When Hf–Mg–O glass (20 at.% Hf, 20 at.% Mg and 60 at.% O) is calculated with DFT-r2SCAN (remark: a learned potential made the glass), the total dielectric constant (electronic + ionic) is 15.892.
When Ba2Ir3 (Cmce) is calculated with DFT-r2SCAN, the unscreened plasma energy of the conduction electrons is 3.64 eV, the minimum Drude plasma frequency over polarization directions is 0.57 eV, the lowest bulk plasmon energy is 10.61 eV, the solar absorptance of an opaque sample is 45 % and the spectral width of the hyperbolic regime is 0.11 eV.
We ran r2SCAN+rVV10 and r2SCAN on Ga$_2$ZnTe$_3$Se (P1) (remark: signs depend on the cell's orientation) and found that its piezoelectric coefficient e21 is -0.01 C/m2, its piezoelectric coefficient e22 is 0.04 C/m2, its piezoelectric coefficient e23 is 0.00 C/m2, its piezoelectric coefficient e24 is 0.01 C/m2, its piezoelectric coefficient e25 is -0.04 C/m2 and its piezoelectric coefficient e26 is -0.01 C/m2.
We ran DFT-PBEsol on Cd3Zn (Fm-3m) (remark: doubtful: the cell is unstable against strain in DFT) and found that its C$_{11}$ is 36.27 GPa, its C$_{12}$ is 68.27 GPa and its C$_{44}$ is -6.39 GPa.
When CdSb-type zinc monoarsenide is calculated with r2SCAN+rVV10, the compression modulus is 76 GPa.
We ran DFT-r2SCAN on Zn5In2S8 (I-4m2) (at 600 K) and found that its cubic anharmonicity of the forces at classical thermal amplitudes as a percentage of the harmonic term is 28, its percent of heat-carrying phonon scattering due to four-phonon processes is 18 and its percentage contribution of tunneling to thermal conductivity is 5.
We ran DFT-r2SCAN on FeRhPt2 (P4/mmm) and found that its electric field gradient V$_{zz}$ at Fe is 1.39 ×10²¹ V/m², its (V$_{xx}$ − V$_{yy}$)/V$_{zz}$ at the Fe site is 0.00 and its (V$_{xx}$ − V$_{yy}$)/V$_{zz}$ at the Rh site is 0.00.
When HgCdMg$_3$SeTe$_4$ (P1) is calculated with DFT-HSE06 (remark: doubtful: it includes the strain energy of another functional's geometry), the ΔH$_{mix}$ relative to Cd$_4$HgSeTe$_4$ (I$\bar{4}$) and Mg$_4$HgSeTe$_4$ (I$\bar{4}$) is -0.171 meV/atom.
When the (10-10) surface of Na2ThF6 (P321) (ending in F over Na, from the bulk band edges) is calculated with DFT-r2SCAN, the CBM depth below vacuum is 0.98 eV.
When PuCaCsF$_6$ (Imma) is calculated with r2SCAN+U, the magnitude of the spin contribution to the plutonium magnetic moment in the presence of SOC is 4.22 Bohr magnetons and the total m$_s$ (with SOC) is 4.86 μB per formula unit.
We ran DFT-HSE06 on LiZn3F8 (Cm) and found that its theoretical bandgap is 0.00 eV.
When electrons in In3AsP2 (Cc) is calculated with HSE06 with spin–orbit coupling, the thermopower at 900 K for a doping level of 1e+18 cm⁻³ is -306 μV K⁻¹ and the thermopower at 900 K for a doping level of 1e+19 cm⁻³ is -137 μV K⁻¹.
When SrFeRuGe2 (I-4m2) is calculated with DFT-r2SCAN, the total magnetic moment per atom is 0.47 μB per atom.
We ran r2SCAN with spin–orbit coupling on holes in lead zirconate (PbZrO$_3$) (R$\bar{3}$c) and found that its maximum power factor per unit relaxation time (PF/τ) at 300 K is 12 ×10¹⁰ W/(m K² s), its maximum power factor per unit relaxation time (PF/τ) at 600 K is 33 ×10¹⁰ W/(m K² s) and its maximum power factor per unit relaxation time (PF/τ) at 900 K is 50 ×10¹⁰ W/(m K² s).
We ran r2SCAN with HSE06 band edges on a Li-for-Mg substitution (Li$_{\mathrm{Mg}}$) in 1:2 ordered perovskite barium magnesium tantalate (in the growth that favours it most) and found that its formation energy with the Fermi level at midgap is -0.53 eV.
We ran DFT-r2SCAN on a Mg-for-Ag substitution (Mg$_{\mathrm{Ag}}$) in VAg$_3$S$_3$Se (R3m) (1 in 12) and found that its total spin magnetic moment of the cell is 1 Bohr magnetons and its maximum atom-resolved spin moment is 0.673 Bohr magnetons.